Computed values

## Cu2Mg3(AsO4)3 (C2/c)
r²SCAN results
elastic constant (C11): 242 GPa
elastic constant (C12): 82.4 GPa
elastic constant (C13): 72.3 GPa
elastic constant (C22): 203 GPa
elastic constant (C23): 68.3 GPa
elastic constant (C33): 185 GPa

## Lu5Pd2Sb (I4/mcm)
r²SCAN results
elastic constant (C11): 115 GPa
elastic constant (C12): 55.7 GPa
elastic constant (C13): 68.5 GPa
elastic constant (C33): 91.6 GPa
elastic constant (C44): 47.9 GPa
elastic constant (C66): 26.9 GPa